crystal	space group	theory	electron self-trapping energy [eV]	depth of the self-trapped electron's level [eV]	depth of the level of an electron self-trapped on W [eV]
Cs2Mg2W3O12	P213	r2SCAN	1.16	2.67	2.67